First-principles data

Crystal	Space group	Method	Remark	Result
tetragonal Pd₂Pt₂Al	#139	DFT-r2SCAN	-	conventional cell volume (Z = 2) 147.1 Å³
trigonal W₃ReS₄Se₄	#156	GFN1-xTB (tight binding)	doubtful: it relaxed to a cell whose proportions differ from the given one's by over 8%	unit cell volume (12 atoms) 216.0 Å³